According to DFT-r2SCAN, stannite CuZn2InS4 (I-42m) has a lattice thermal conductivity along a at 300 K by the Boltzmann equation in r2SCAN of 13.61 W/(m K), a lattice thermal conductivity along b at 300 K by the Boltzmann equation in r2SCAN of 13.61 W/(m K), a lattice thermal conductivity along c at 300 K by the Boltzmann equation in r2SCAN of 13.44 W/(m K), a free path beyond which half of the heat is carried at 300 K by the Boltzmann equation in r2SCAN of 233.9 nm, a mean lattice thermal conductivity with one isotope of each element at 300 K by the Boltzmann equation in r2SCAN of 13.74 W/(m K) and a share of the heat-carrying phonons' scattering that is by four-phonon collisions at 300 K by the Boltzmann equation in r2SCAN of 17.2 %.
According to r2SCAN+rVV10, C12H9AuCl3N3 (P-1, triclinic) has a distance to the next valence band of 0.01 eV.
According to DFT-r2SCAN, V3GaNiSe8 (R3m, rhombohedral) (T/K = 300) has a lattice thermal conductivity (a) of 3.2 W/(m K), a lattice thermal conductivity (b) of 3.2 W/(m K) and a lattice thermal conductivity (c) of 1.7 W/(m K).
According to DFT-PBEsol, Ti-site vanadium in Ti2CaO4 (Cmcm, orthorhombic) (1 of 12 replaced) has a density of states within about 0.4 eV of the Fermi level of 0.398 states/eV per atom, a spin polarisation near the Fermi level of -4.48 %, a net spin moment of the cell of 1.05 μB and a largest spin moment on one atom of 1.448 μB.
According to r2SCAN+U, A-site-ordered perovskite Fe4Cu3LaO12 has a mean on site force constant (La) of 199 N/m, a mean on site force constant (Cu) of 353 N/m, a mean on site force constant (Fe) of 223 N/m and a mean on site force constant (O) of 198 N/m.
At the r2SCAN+rVV10 level, MgBaS2 (Pmmn, orthorhombic) (T/K = 300) shows a median free path (heat carriers) of 24 nm, a median speed (heat carriers) of 2.5 km/s and a median lifetime (heat carriers) of 9.4 ps.
At the r2SCAN+rVV10 level, HfTlCsBr6 (P-31c, trigonal) shows a field gradient Vzz (Hf) of -0.36 ×10²¹ V/m², a field gradient's asymmetry (Hf) of 0.00, a quadrupole coupling size (Hf) of 29.7 MHz, a highest NQR line (Hf) of 6.36 MHz, a field gradient Vzz (Br) of 14.4 ×10²¹ V/m² and a field gradient's asymmetry (Br) of 0.31.
According to DFT-r2SCAN, Ba6RhPd2Pt (R3) has an elastic constant (C15) of 0.7 GPa.
According to DFT-r2SCAN, Cu9O20P4H2 (P-1, triclinic) has a shear modulus of 47.7 GPa, a Young's modulus of 124 GPa, a Poisson ratio of 0.30, a density of 4.50 g/cm³, a hydrostatic bulk modulus of 98.7 GPa and a universal anisotropy index of 0.99.
At the DFT-PBEsol level, CaMgPb2P4 (P2221) (2 + 2 superlattice) shows an energy of formation of -0.12 eV/atom.
At the DFT-r2SCAN level, ZnAu6Sc2 (P42/mnm, tetragonal) shows a states at the Fermi level of 0.36 per eV per atom.
At the DFT-PBEsol level, C substituting for N (site 1 of 3) in InGa6N7 (R3) (1 in 14) (remark: doubtful: the moment doesn't fit the electron count, so bands are partly filled on this k-mesh) shows a calculated widest gap near the Fermi level of 1.194 eV and a calculated gap between filled and empty levels of 0.000 eV.